{"formula": "CaRuGe2", "sg": "P21/m", "xc": "DFT (r2SCAN)", "ε′(633 nm)": 2.1, "imaginary dielectric function ε_2(633 nm)": 14}
{"formula": "Rb2TeI6", "sg": "Fm-3m, No. 225", "case": "free holes", "xc": "r2SCAN with spin–orbit coupling", "remark": "The undoped crystal's own electrons and holes change the coefficient by 10 μV/K or more up to 10¹⁸ per cm³ at 900 K, and the second set's often at heavier doping and lower temperature too. Those values hang on the gap, and on giving electrons and holes the same relaxation time. r2SCAN usually makes a gap too narrow. HSE06 gives these bands a gap of 1.51 eV", "Seebeck coefficient α for a doping density of 1e+18/cm³ at 300 K [μV/K]": 640, "Seebeck coefficient α for a doping density of 1e+19/cm³ at 300 K [μV/K]": 442, "Seebeck coefficient α for a doping density of 1e+20/cm³ at 300 K [μV/K]": 250, "Seebeck coefficient α for a doping density of 1e+21/cm³ at 300 K [μV/K]": 92}
{"formula": "ordered ScSn0.5Ge0.5", "sg": "P21/m, No. 11", "xc": "DFT (r2SCAN)", "average interband ε₂ between 800 and 2500 nm": 22}
{"formula": "Pm-3m VTc(110) on P4/mmm NbIr(110)", "xc": "r2SCAN+rVV10", "ideal work of separation (W_sep) [J/m^2]": 5.48, "d_min (film–substrate) [Å]": 2.44, "contact potential difference Φ(film) − Φ(substrate) [eV]": 0.18}